First-principles data

Q: What does DFT (r2SCAN) give for AuBaZn (P63/mmc)?
A: The reflectance at a wavelength of 450 nm is 55 %, the reflectance at a wavelength of 550 nm is 60 %, the reflectance at a wavelength of 633 nm is 58 % and the reflectance at a wavelength of 650 nm is 57 %.

Task: estimate the DFT (r2SCAN) result for KNbS3 (Amm2) (ε_[001] = -1.2%, uniaxial) (remark: doubtful: it relaxed to a cell whose proportions differ from the given one's by over 8%).
Answer: atomic volume 24.7 Å³/atom

Task: estimate the DFT (r2SCAN) result for Rb2(HF)(BF4)F (Cm).
Answer: me* (DOS) 0.55 m₀, Nc at 300 K 1e+19 per cm³, CB1–CB2 separation 2.20 eV, effective mass of a hole (m*h) 22 m₀, density of states effective mass of holes 24 m₀ and VB effective density of states at 300 K 3e+21 per cm³

Q: What does r²SCAN+rVV10 give for Pd2Te3 (Pmmn)?
A: The atomic volume is 28.6 Å³/atom.

Q: What does DFT (r2SCAN) give for Mn3InC (Pm-3m)?
A: The g(EF) is 0.47 per eV per atom.

Task: estimate the r²SCAN with HSE06 band edges result for Pb at the Bi position in Bi2CaO9Ta2 (Cmc21).
Answer: ZPL position for electron capture by a center of charge 0 3.14 eV, lattice relaxation energy for electron capture by the 0 charge state 1.01 eV, average vibrational quantum for electron capture by a centre of charge 0 53 meV, lower bound on the Huang–Rhys factor S for electron capture in charge state 0 19.0, classical energy barrier to non-radiative electron capture by the defect in charge state 0 1.12 eV and photoluminescence peak energy for radiative recombination of a conduction-band electron with the defect in charge state 0 2.13 eV

Q: What does hybrid DFT (HSE06) give for the (100) facet of Br5NiRb2 (I4mm) (7.4 Å thin film)?
A: The γ_surf is 0.10 J/m².

Q: What does r²SCAN+U give for O5V2Zr (C2/c)?
A: The theoretical Eg^dir is 1.15 eV.

Q: What does MS-PBEl give for Mo3V (Fm-3m)?
A: The theoretical electronic band gap is 0.00 eV.

Task: estimate the r²SCAN with HSE06 band edges result for C at the O position in KTP-type GeKO5P (4a position with (x, y, z) = (0.11, 0.81, 0.53)).
Answer: charge-state transition level (2+/+) referenced to the VBM 2.01 eV, charge-state transition level (2+/+) under the CBM 3.63 eV, charge-state transition level (-/2-) referenced to the VBM 4.94 eV and charge-state transition level (-/2-) under the CBM 0.70 eV

Q: What does r²SCAN+rVV10 give for the (001) facet of HgLiRbTe2 (Pnma)?
A: The surface ionization potential is 4.79 eV.

Q: What does r²SCAN+rVV10 give for the (01-18) facet of In3S (R-3m)?
A: The E_vac − EF is 4.13 eV.

Task: estimate the mBEEF result for In3AlP2Sb2 (P-4m2).
Answer: CBM effective mass 0.05 m₀

Task: estimate the r²SCAN+rVV10 shifted to the HSE06 gap result for BaLaAgSe3 (Pnma).
Answer: static refractive index n(0) 2.63, high-frequency relative permittivity 6.92, index of refraction at 589 nm 2.91, optical birefringence (λ → ∞) 0.023, birefringence value (Δn) at λ = 589 nm 0.027 and photon energy hν at the 1 per micron onset of direct absorption 2.28 eV

Q: What does DFT (r2SCAN) give for half-Heusler CoSnTa (T = 300 K)?
A: The phonon frequency below which 50% of the heat is carried for a grain size of 100 nm is 103 cm-1 and the phonon frequency below which 90% of the heat is carried for a grain size of 100 nm is 170 cm-1.

Q: What does DFT (LDA) give for a neutral Zn interstitial in CaPt2ZnSi (P4/nmm) (30-atom cell)?
A: The near-Fermi-level density of states (DOS, window half-width ≈ 0.4 eV) is 0.412 states/eV per atom.

Q: What does DFT (r2SCAN) give for B2HfO5 (P4/nbm)?
A: The atomic volume is 10.0 Å³/atom.

Q: What does hybrid DFT (HSE06) give for F2O4V3 (P-1)?
A: The theoretical electronic band gap is 1.74 eV.

Q: What does r²SCAN+rVV10 give for BiGe2La2 (Cmmm)?
A: The atomic volume is 27.0 Å³/atom.

Task: estimate the DFT (r2SCAN) result for FeSi2 (P4/mmm) (ε_[001] = -2%, uniaxial).
Answer: min. optical phonon freq. at Γ (imag. as negative) 242.1 cm-1

Task: estimate the r²SCAN+rVV10 result for Cl5CsGe2 (I4/mcm).
Answer: E(VB) − E(VB−1) 0.00 eV

Q: What does r²SCAN+rVV10 give for A15 Nb3Au(110) grown on SiC(110) (F-43m)?
A: The shortest nearest-neighbor distance across the interface is 2.20 angstrom and the interface dipole (ID) is -1.03 eV.

Q: What does r²SCAN+DMFT at 600 K with a fixed double counting give for Mn3N (P6322)?
A: The magnetic-ion contribution to the states at the poorer edge of the DMFT gap (0 if there is no gap or a wide band sets it) is 0.00 %.

Q: What does r²SCAN+rVV10 give for LaN2Sr2 (R-3m)?
A: The barrier height for layer gliding is 0.58 meV Å⁻² and the sliding energy barrier (higher value if there are two interlayer gaps) is 0.58 meV Å⁻².

Task: estimate the r²SCAN+rVV10 result for Cs2Cd2Se2S (C2/m).
Answer: formation energy per atom -1.10 eV per atom

Task: estimate the DD-RSH-CAM result for Si at the P position in β-P2Zn (site multiplicity 4, Wyckoff letter e, coordinates 0.08 0.74 0.89).
Answer: ZPL position for hole capture by a center of charge -1 0.99 eV, Franck–Condon relaxation energy on hole trapping by the -1 charge state 0.16 eV, mean phonon energy ħω for hole capture at q = -1 36 meV, HR factor S, lower limit (h⁺ capture, charge state -1) 4.6, classical NMP hole-capture barrier (initial charge state -1) 1.05 eV and PL band maximum ħω_max for radiative capture of a VBM hole in charge state -1 0.83 eV

Q: What does LDA+U give for Li2N2Ti (P-3m1) (ε_[1-100] = +2.4%, uniaxial)?
A: The min. optical phonon freq. at Γ (imag. as negative) is 179.2 cm-1, the mean high-frequency relative permittivity is 8.589 and the polarization-averaged long-wavelength refractive index is 2.931.

Task: estimate the the study of adsorption in HSE06+D4 (starting from r²SCAN's structures) result for the (112) facet of Rh3SbY (I4mm) (remark: on one of two sides that nearly tie).
Answer: ΔE_ads of H (HSE06-D4) -1.023 eV

Q: What does r²SCAN + SOC give for electrons in cubic Rb2Te?
A: The thermoelectric power (TEP) at 900 K with doping of 1e+18 per cubic centimetre is -490 μV/K, the thermoelectric power (TEP) at 900 K with doping of 1e+19 per cubic centimetre is -295 μV/K and the thermoelectric power (TEP) at 900 K with doping of 1e+20 per cubic centimetre is -123 μV/K.

Q: What does DFT (r2SCAN) give for As2NiTi2 (P63/mmc)?
A: The elastic stiffness constant C11 is 257 GPa, the elastic stiffness constant C12 is 143 GPa, the elastic stiffness constant C13 is 101 GPa, the elastic stiffness constant C33 is 155 GPa and the elastic stiffness constant C44 is 80.6 GPa.

Task: estimate the r²SCAN+rVV10 result for Sc2Sb2SeS5 (Pm).
Answer: CBM effective mass 0.72 m₀

Task: estimate the DFT (r2SCAN) result for Mg4Pt15Sn (P4/mmm).
Answer: wavelength of the reflectance dip 720 nm and reflectance at the local minimum of the reflection spectrum 61 %